DFT results

ordered Cs2Sn0.5Si0.5Se3 (Cm); r2SCAN+rVV10; EFG tensor eigenvalue Vzz for Sn -12.3 ×10²¹ V/m²; quadrupole asymmetry parameter for tin 0.83; EFG tensor eigenvalue Vzz for Si -3.31 ×10²¹ V/m²; quadrupole asymmetry parameter for silicon 0.75
KPbRhO4 (Imma); DFT (r2SCAN); EFG tensor eigenvalue Vzz for K 3.04 ×10²¹ V/m²; quadrupole asymmetry parameter for potassium 0.76; absolute value of the nuclear quadrupole coupling constant of potassium 4.43 MHz; highest ν_NQR(K) 2.42 MHz; EFG tensor eigenvalue Vzz for Pb -32.3 ×10²¹ V/m²; quadrupole asymmetry parameter for lead 0.29